First-principles data

WBI<sub>2</sub>Cl<sub>4</sub> in Pmm2, #25 / r2SCAN+D4 / volume of the conventional unit cell 490.1 Å³ / number of formula units Z 2
HfMoNi6 in P-6m2 / r²SCAN / volume of the conventional unit cell 96.38 Å³ / number of formula units Z 1 / volume per atom 12.05 Å³
InGeGaTe3 in Fmm2 / PET-OMAD-S (machine-learned potential) / volume of the conventional unit cell 633.9 Å³ / number of formula units Z 4
Zr5Pb3O in P63/mcm / r²SCAN / volume of the conventional unit cell (Z = 2) 369.2 Å³
Y2Cu3RhB4C2 in C222 / r²SCAN / volume of the conventional unit cell (Z = 2) 280.2 Å³
Fe<sub>3</sub>Ru<sub>2</sub>Pt<sub>4</sub>Ni<sub>3</sub> in P2/m, #10 / PET-OMat-S (machine-learned potential) (remark: not the ground state) / volume of the conventional unit cell 158.7 Å³ / number of atoms in the cell 12
Zn<sub>3</sub>Sn<sub>3</sub>Sb<sub>4</sub>P<sub>2</sub> in Cm, #8 / MACE-MPA-0 (machine-learned potential) / volume of the conventional unit cell (Z = 2) 689.4 Å³
chromium dioxide in Pbcn, #60 / r2SCAN+U / volume of the conventional unit cell (Z = 4) 112.4 Å³
MgGa2Ge in P4/mmm / PBEsol+D3(BJ) / volume of the conventional unit cell (Z = 1) 68.61 Å³
NbMo in Cmmm, #65 / r²SCAN / volume of the conventional unit cell 66.64 Å³ / number of atoms in the cell 4
Sr2CuSi3 in P6/mmm / r²SCAN / volume of the conventional unit cell 271.1 Å³ / number of atoms in the cell 12
Li<sub>3</sub>PdSi in R3m, #160 / r²SCAN / volume of the conventional unit cell (hexagonal axes, 15 atoms) 209.1 Å³
Cu<sub>8</sub>Mg<sub>16</sub>In<sub>7</sub>TaSe<sub>32</sub> in P1, #1 / r2SCAN+rVV10 / volume of the conventional unit cell 1604 Å³ / number of atoms in the cell 64
H3SeBr in R3m / PET-MAD-S 1.6+D3(BJ) (machine-learned potential) (remark: doubtful: it relaxed to a cell whose proportions differ from the given one's by over 8%) / volume of the conventional unit cell (hexagonal axes) 244.4 Å³ / number of formula units Z 3
CsCl-type ZrRu / GGA-PBEsol / volume of the conventional unit cell 33.79 Å³ / number of formula units Z 1
silver metaborate in I-42d, #122 / GGA-PBEsol / volume of the conventional unit cell (Z = 4) 146.1 Å³
K<sub>2</sub>Ba<sub>2</sub>GaBO<sub>6</sub> in Cm, #8 / r²SCAN / volume of the conventional unit cell (24 atoms) 406.3 Å³
HfNb2WC4 in Cm / vdW-DF2 / volume of the conventional unit cell 191.5 Å³ / number of formula units Z 2 / volume per atom 11.97 Å³
Li<sub>2</sub>Tl in Cmcm, #63 / r²SCAN / volume of the conventional unit cell 227.4 Å³ / number of formula units Z 4
antiperovskite Ti3InC in Pm-3m / r²SCAN / volume of the conventional unit cell 75.80 Å³ / number of atoms in the cell 5 / volume per atom 15.16 Å³
SnGe<sub>3</sub>SSe<sub>3</sub> in Cm, #8 / GGA-PBEsol / volume of the conventional unit cell 358.4 Å³ / number of formula units Z 2
Hf<sub>2</sub>TiPt<sub>9</sub> in P-3m1, #164 / MS-B86bl / volume of the conventional unit cell 185.7 Å³ / number of atoms in the cell 12
Ag2CuTaTe4 in P-42m, tetragonal / r2SCAN+rVV10 / volume of the conventional unit cell 238.4 Å³ / number of atoms in the cell 8
Ba<sub>2</sub>MgWSe<sub>6</sub> in Fm-3m, #225 / r²SCAN / volume of the conventional unit cell (Z = 4) 1070 Å³
ZrSi<sub>2</sub>N<sub>4</sub> in R3m, #160 / PET-OMAD-S (machine-learned potential) / volume of the conventional unit cell (hexagonal axes) 429.7 Å³ / number of formula units Z 6
GdAsTe in P-62m / GGA-PBE / volume of the conventional unit cell (9 atoms) 235.1 Å³
β-brass (CuZn) / GGA-PBE / volume of the conventional unit cell (Z = 1) 26.43 Å³
Li<sub>3</sub>AuCl<sub>4</sub> in R3m, #160 / LDA / volume of the conventional unit cell (hexagonal axes) 479.8 Å³ / number of formula units Z 3
LaCoIn<sub>5</sub> in P4/mmm, #123 / HSE06 / volume of the conventional unit cell (7 atoms) 162.8 Å³
KAg3ClF5 in Pm / r²SCAN / volume of the conventional unit cell 178.4 Å³ / number of formula units Z 1 / volume per atom 17.84 Å³
C7H9N in Fdd2 / HSE06+D3 / volume of the conventional unit cell 1244 Å³ / number of formula units Z 8 / volume per atom 9.145 Å³
CuCo<sub>5</sub> in Cmmm, #65 / HISS / volume of the conventional unit cell 146.5 Å³ / number of formula units Z 2 / volume per atom 12.21 Å³